DFT results

Crystal  Symmetry  Case  Method  Compression modulus [GPa]  observed
Ho5Pd2In4  Pbam  -  DFT-r2SCAN  75  -
CaLaY2Te4  P2/m  -  DFT-PBEsol  59  -
ZrTiSi2  Pmn2_1, orthorhombic  -  DFT-r2SCAN  151  -
HfTiTa2Ge2  I4mm, tetragonal  -  PET-OMat-S (machine-learned potential)  149  -
Li5AuCu4  Cmmm, orthorhombic  -  PET-OMat-S (machine-learned potential)  50  -
EuSn3  Pm-3m, cubic  -  DFT-r2SCAN  51  -
C4H14N2O6S2Zn  C2/c, monoclinic  -  r2SCAN+rVV10  24  -
GdCu4In  F-43m  -  DFT-r2SCAN  114  -
Zr3O3N2  Cmcm, orthorhombic  -  DFT-r2SCAN  184  -
Pd4Si  Cmmm, orthorhombic  -  DFT-r2SCAN  175  Pd4Si (amorphous): bulk modulus = 182 GPa (298 K, derived from measured elastic constants)
Ta6NiRu  Pm-3, cubic  -  DFT-r2SCAN  229  -
B2 uranium arsenide  -  -  SevenNet-l3i5 (machine-learned potential)  101  bulk modulus = 121.6 GPa (8-coordinate, high-pressure phase)
AlBN2  P3m1, trigonal  -  DFT-r2SCAN  261  -
AgSb2Te4  R-3m  -  r2SCAN+rVV10  38  -
ZrNbBi  I4/mmm  -  DFT-r2SCAN  111  -
K2CaPbO4  P2/m, monoclinic  -  HISS+SOC  84  -
Mg2Al2S3Te2  P-3m1, trigonal  -  PET-MAD-S 1.6+D3(BJ) (machine-learned potential)  37  -
SmIrIn2  Cmcm, orthorhombic  -  DFT-r2SCAN  100  -
Zr2CP  P6_3/mmc, hexagonal  -  DFT-r2SCAN  180  -
1T-TiSe2  P-3m1  -  r2SCAN+D4  34  -
LaCu2Ga2  I4/mmm, tetragonal  -  DFT-r2SCAN  90  -
Yb2Eu2Bi2O  I4/mmm  1 + 1 superlattice  SevenNet-l3i5 (machine-learned potential)  49  -
In4SbS3  I4/mmm, tetragonal  -  r2SCAN+rVV10  67  -
Pt2GaSn  Fdd2, orthorhombic  -  DFT-PBEsol  142  -
B1 barium sulphide  -  -  BLYP  38  bulk modulus = 55.1 GPa (powder, isothermal, pressure derivative assumed 5.5, static compression)
Mg2IrPd  P4/mmm, tetragonal  -  DFT-r2SCAN  132  -
Cu2Ga2TeSe3  C2, monoclinic  -  DFT-r2SCAN  65  -
Cd3Sn3BiAs2Sb3  Cm  -  PET-OMAD-S (machine-learned potential)  40  -
Cd2AsI  I-42d, tetragonal  -  DFT-r2SCAN  32  -
MgCoRhSn  F-43m, cubic  -  DFT-r2SCAN  134  -
FrRbTiCl6  F-43m, cubic  -  PET-MAD-S 1.6 (machine-learned potential)  17  -
TaZr4W5  P4/mmm, tetragonal  in the TaNb4W5 lattice  DFT-r2SCAN  247  -